| formula | symmetry | system | theory | low-frequency dielectric constant used as input to AMSET | effective phonon energy for polar optical scattering [meV] |
|---|---|---|---|---|---|
| BaCu2SnTe2Se2 | P3_121 | temperature: 600, bands: hse06, carriers: electrons, doping: 19 | phonons at Γ and the response to a field (r2SCAN+rVV10) | 14.4 | 16 |
| ScSiSe3 | R-3 | temperature: 600, bands: hse06, carriers: electrons, doping: 19 | phonons at Γ and the response to a field (r2SCAN+rVV10) | 11.6 | 36 |
| HgTe6 | C2 | temperature: 300, bands: hse06, carriers: electrons, doping: 19 | phonons at Γ and the response to a field (r2SCAN+rVV10) | 43.1 | 11 |
| Pb2Te3 | C2/c | temperature: 600, carriers: holes, doping: 19 | phonons at Γ and the response to a field (r2SCAN+rVV10) | 75.1 | 12 |
| epsilon-indium(II) selenide | P-6m2 | - | phonons at Γ and the response to a field (r2SCAN+rVV10) | 9.7 | 26 |
| Ca3Ga2P4 | C2/c | - | phonons at Γ and the response to a field (r2SCAN+rVV10) | 17.8 | 34 |
| SrSnI4 | C2/m | - | phonons at Γ and the response to a field (r2SCAN+rVV10) | 18.5 | 15 |
| Bi2Nb3Te5 | R3m | - | phonons at Γ and the response to a field (r2SCAN+rVV10) | 27.7 | 19 |
| stannous sulfide | Pnma | - | phonons at Γ and the response to a field (r2SCAN+rVV10) | 27.6 | 32 |
| LaAsP4 | P2_1/m | - | phonons at Γ and the response to a field (r2SCAN) | 14.1 | 22 |
| GeSiO4 | P2/c | temperature: 300, bands: hse06, carriers: electrons, doping: 19 | phonons at Γ and the response to a field (r2SCAN) | 11.9 | 94 |
| ZrPtSi | F-43m | temperature: 300, bands: hse06, carriers: holes, doping: 19 | phonons at Γ and the response to a field (r2SCAN) | 18.8 | 29 |
| Cd2ZnAsI3 | Pm | - | phonons at Γ and the response to a field (r2SCAN+rVV10) | 9.0 | 13 |
| Ca3SnTe4 | R-3m | temperature: 600, bands: hse06, carriers: holes, doping: 19 | phonons at Γ and the response to a field (r2SCAN) | 25.4 | 19 |
| PoSe2 | P-3m1 | temperature: 600, bands: hse06, carriers: holes, doping: 19 | phonons at Γ and the response to a field (r2SCAN+rVV10) | 74.9 | 21 |